crystal & space group & functional & electron density of states mass [m_e] & effective density of conduction states at 300 K [per cm³] & distance to the next conduction band [eV] & hole mass [m_e] & hole density of states mass [m_e] & effective density of valence states at 300 K [per cm³] \\
\hline
Na$_{2}$LiCuTe$_{2}$ & Ibam & r²SCAN & 0.20 & 2.2e+18 & 0.43 & 0.86 & 1.1 & 2.8e+19 \\